Calculated properties

formula	symmetry	method	remark	result
delafossite AlCuO2	R-3m	SevenNet-0 (machine-learned potential)	-	unit cell volume (hexagonal axes) 122.7 Å³; number of atoms in the cell 12
lithium magnesium nitride Li15Mg3N7	P3m1	DFT-r2SCAN	-	unit cell volume (25 atoms) 227.5 Å³; volume per atom 9.100 Å³
intermetallic PtCu2	Fm-3m	SCAN	-	unit cell volume (Z = 4) 184.1 Å³
Co3Pd3Ni2	Pmm2	EAM (force field)	-	unit cell volume (Z = 1) 101.5 Å³
Si4C3Ge	Amm2	PET-MAD-S 1.6 (machine-learned potential)	-	unit cell volume 200.5 Å³; number of atoms in the cell 16
CeRu2P2	I4/mmm	DFT-r2SCAN	-	unit cell volume (10 atoms) 161.5 Å³
HfGeO4	I-4m2	DFT-PBE	doubtful	unit cell volume (Z = 2) 152.8 Å³
CuPt2NiAl4	Pmmm	MACE-MPA-0 (machine-learned potential)	doubtful: it relaxed to a cell whose proportions differ from the given one's by over 8%	unit cell volume 108.8 Å³; number of formula units Z 1
lanthanum nickel iodide La4NiI3	P-6m2	DFT-r2SCAN	-	unit cell volume 256.4 Å³; number of atoms in the cell 8
rhombohedral Ca3SiO5	R3m	SevenNet-l3i5 (machine-learned potential)	-	unit cell volume (hexagonal axes, 81 atoms) 1136 Å³; volume per atom 14.03 Å³
Ti4N5	I4/m	DFT-r2SCAN	-	unit cell volume 183.1 Å³; number of formula units Z 2
potassium sodium indium bromide KNaIn2Br4	P2/m	DFT-PBEsol	-	unit cell volume 262.3 Å³; number of atoms in the cell 8; volume per atom 32.78 Å³
beta-GaSe	-	vdW-DF-cx	-	unit cell volume 196.6 Å³; number of atoms in the cell 8
La5C2I9	P-1	r2SCAN+rVV10	-	unit cell volume (Z = 2) 1139 Å³
indium gallium aluminum antimonide InGaAl2Sb4	P3m1	DFT-r2SCAN	-	unit cell volume (8 atoms) 245.4 Å³
indium tantalum selenide InTaSe2	P-6m2	DFT-PBEsol	-	unit cell volume 91.84 Å³; number of atoms in the cell 4; volume per atom 22.96 Å³
AlLaNi2As2	P-3m1	DFT-r2SCAN	-	unit cell volume 100.7 Å³; number of formula units Z 1
protactinium hafnium oxide Pa2HfO7	R-3m	DFT-r2SCAN	-	unit cell volume (hexagonal axes, Z = 3) 381.9 Å³; volume per atom 12.73 Å³
magnesium cadmium oxide Mg3CdO4	P3m1	DFT-PBEsol	-	unit cell volume 103.5 Å³; number of formula units Z 1
ZnCu2SiTe4	Pmn21	HSE06+D3	-	unit cell volume 408.0 Å³; number of formula units Z 2
wurtzite CdTe	-	DFT (LDA)	-	unit cell volume (4 atoms) 130.4 Å³
palladium nickel germanide PdNi6Ge4	P3m1	DFT-r2SCAN	-	unit cell volume (11 atoms) 142.3 Å³
intermetallic Ni3RhAl4	Im-3m	LAK	-	unit cell volume 200.8 Å³; number of atoms in the cell 16; volume per atom 12.55 Å³
Ta5NbRu2	I4/mmm	DFT-PBEsol	-	unit cell volume 263.9 Å³; number of formula units Z 2